Calculated properties

C2CaMn2 (Fddd) by r2SCAN → manganese 3d occupation number per atom 5.7, barycentre of the filled part of the Mn 3d band referenced to the Fermi energy -2.89 eV, carbon 2p occupation number per atom 3.6, barycentre of the filled part of the C 2p band referenced to the Fermi energy -4.02 eV
NiSO3·6H2O (R3) by r²SCAN+U+rVV10 → nickel 3d occupation number per atom 8.2, DOS-weighted average of E − E_VBM over occupied Ni 3d states -2.39 eV, hydrogen 1s occupation number per atom 0.4, DOS-weighted average of E − E_VBM over occupied H 1s states -7.48 eV, sulfur 3p occupation number per atom 2.1, DOS-weighted average of E − E_VBM over occupied S 3p states -4.73 eV